Calculated properties

With r2SCAN+rVV10, we obtain for BaCaSn (Pnma) (remark: with a line 91% as strong at 163 cm⁻¹) a strongest infrared line of 78 cm⁻¹.